DFT results

| Compound | Space group | Method | Remark | Result |
|---|---|---|---|---|
| tetragonal Sc-Zr-In compound Sc12ZrIn3 | #123 | r2SCAN meta-GGA | - | energy above hull (E_hull) 36 meV per atom; atomisation energy per atom 4.08 eV per atom; D(EF) 0.70 per eV per atom; band value of the electronic specific heat coefficient 26.2 mJ/(mol K²); ρ 4.31 g/cm^3 |
| Ag2ZnPtO4 | P-31m | r²SCAN, harmonic, at constant volume | - | molar heat capacity at constant volume at 298 K (harmonic, r²SCAN) 159.2 J/(mol K) |
| hexagonal tungsten vanadium selenide (W3VSe8) | #187 | PBEsol+DMFT | - | coefficient of the T-linear term in the electronic heat capacity 14.74 mJ/(mol K²) |
| SrPd3 | R-3m | r2SCAN meta-GGA | - | energy above hull (E_hull) 0.0 meV per atom; atomisation energy per atom 4.06 eV per atom; D(EF) 0.82 per eV per atom; band value of the electronic specific heat coefficient 7.72 mJ/(mol K²); ρ 8.73 g/cm^3 |
| Al3InP4 | Cm | r2SCAN meta-GGA | - | directionally averaged linear coefficient of thermal expansion (CTE) at 300 K 3.248 ppm/°C; Gruneisen gamma at 300 K 0.511; Cp (300 K) 168.64 J/(mol K); standard entropy at 298.15 K 186.08 J/(mol K) |
| orthorhombic Sr-Ag-Ga compound SrAgGa2 | #63 | r2SCAN meta-GGA | - | energy above hull (E_hull) 72 meV per atom; atomisation energy per atom 2.96 eV per atom; D(EF) 0.34 per eV per atom; band value of the electronic specific heat coefficient 3.24 mJ/(mol K²); ρ 6.33 g/cm^3 |
| La3Ag4Ga4 | Immm | r2SCAN meta-GGA | - | energy above hull (E_hull) 74 meV per atom; atomisation energy per atom 3.63 eV per atom; D(EF) 0.69 per eV per atom; band value of the electronic specific heat coefficient 17.9 mJ/(mol K²); ρ 7.42 g/cm^3 |
| Ho2OsGe2 | C2/m | r2SCAN meta-GGA | 4f levels left out | energy above hull (E_hull) 0.0 meV per atom; D(EF) 0.44 per eV per atom; band value of the electronic specific heat coefficient 5.15 mJ/(mol K²); ρ 10.92 g/cm^3; DFT+SOC formation energy -0.796 eV per atom |